## C40 CrSi₂ in P6₂22, vanadium replacing Si, 1 in every 18 substituted
HSE06 results
calculated widest DOS gap near the Fermi level EF: 0.355 eV
calculated electronic gap between occupied and empty levels: 0.355 eV
total magnetic moment per cell: 1 μB
highest spin magnetic moment among all atomic sites: 1.062 μB
experiment: undoped CrSi2 (C40, P6222): band gap 0.35 eV (single crystal)

## BaCaZnAs2 in Cmc21
r2SCAN+rVV10 results
high-frequency edge of the phonon DOS: 255 cm⁻¹
average phonon frequency ⟨ω⟩: 137 cm⁻¹
first-moment Debye temperature: 263 K
largest phonon band gap: 0 cm⁻¹
E_ZPE: 25.5 meV atom⁻¹
constant-volume specific heat (Cv, 298 K): 0.305 kJ/(kg K)

## ZnAgCaSi₂ in I4̄m2, biaxial ε∥ = +3%, (001) plane
PBEsol results
lowest optical-branch frequency at the BZ center (negative for an imaginary mode): 68.85 cm⁻¹

## TiBrCl₃ in Pmn2₁
r2SCAN+rVV10 results
hole mass along the a-axis: 1.6 m_0
mh* along b: 2.1 m_0
hole eff. mass (c direction): 5.1 m_0

## CuKPO₄ in Cmce, at T = 600 K
r2SCAN results
median free path of the heat carriers: 7.4 nm
median group velocity vg of the heat carriers: 2.4 km s⁻¹
τ_median of heat-conducting phonons: 2.4 ps

## ordered Mg₂.₅Zn₂.₅Pd in Immm
r2SCAN results
mean atomic volume: 17.3 Å3/atom

## Y₂EuSe₄ in Pnma
r2SCAN+rVV10 results
calculated E_gap: 0.21 eV

## Al₂Ru₂SrB in P4/mmm
r2SCAN results
modulus of elasticity in shear: 84.8 GPa
Young's modulus E: 204 GPa
Poisson's ratio: 0.20
crystallographic density Dx: 5.76 g cm⁻³
bulk modulus: 106 GPa
universal anisotropy factor AU: 0.56